{"compound": "TaOI2", "space_group": "C2/m, monoclinic", "system": "sheet, 1 layer", "method": "r2SCAN+rVV10", "E_vac − E_VBM [eV]": 5.28}
{"compound": "Ga5PAs4 (100)", "space_group": "Imm2, orthorhombic", "system": "6.0 Å film", "method": "r2SCAN", "E_vac − E_VBM [eV]": 5.33}